First-principles data

SnS₂ (tin(IV) sulfide) in R3̄m, at a pressure of 2 GPa by r2SCAN+D3(BJ) → unit-cell parameter a 3.633 angstrom, cell parameter along the c axis 51.25 angstrom, volumetric mass density 4.665 g cm⁻³, mean nearest-neighbour (NN) spacing 2.556 angstrom, shortest S nearest-neighbour distance 2.556 angstrom, largest S–ligand distance in the first coordination shell 2.557 angstrom; vs expt.: SnS2 (hexagonal, P-3m1) at ambient pressure: density 4.5 g/cm³; SnS2 (rhombohedral R-3m) at ambient pressure: a = 3.64, c = 53 Å
yttrium germanide Y₃Ge₂ in P4/mbm by r2SCAN meta-GGA → unit-cell parameter a 7.587 angstrom, cell parameter along the c axis 4.258 angstrom, volumetric mass density 5.582 g cm⁻³, mean nearest-neighbour (NN) spacing 2.893 angstrom, closest atom–atom distance 2.691 angstrom
CsNaCd2Sb2 in P-3m1, -1.5% uniaxial strain along [1-100] by r2SCAN meta-GGA → unit-cell parameter a 4.829 angstrom, cell parameter along the c axis 9.620 angstrom, volumetric mass density 5.284 g cm⁻³, mean nearest-neighbour (NN) spacing 3.081 angstrom, shortest Cd nearest-neighbour distance 2.847 angstrom, largest Cd–ligand distance in the first coordination shell 3.459 angstrom
GaIn₆As₃Sb₄ in Cm, at a pressure of 2 GPa by r2SCAN meta-GGA → unit-cell parameter a 19.15 angstrom, b 4.406 angstrom, cell parameter along the c axis 10.76 angstrom, volumetric mass density 5.793 g cm⁻³, mean nearest-neighbour (NN) spacing 2.641 angstrom, shortest As nearest-neighbour distance 2.459 angstrom